Simulation summary

Calculations on cubic CdF3Rb in Pm-3m with DFT-PBEsol yield a unit-cell volume of 86.47 Å³, a number of atoms in the cell of 5 and a volume per atom of 17.29 Å³.

With DFT-HSE06, we obtain for BaCrO4 in I41/a a conventional cell volume of 377.5 Å³ and a number of formula units Z of 4.

With DFT-r2SCAN, we obtain for K2BaSnTe4 in I-42m a unit-cell volume (16 atoms) of 610.7 Å³ and a volume per atom of 38.17 Å³.

Calculations on AgAs2CdLa in P3m1 with DFT-r2SCAN yield a unit cell volume of 121.6 Å³, a number of atoms in the cell of 5 and a volume per atom of 24.32 Å³.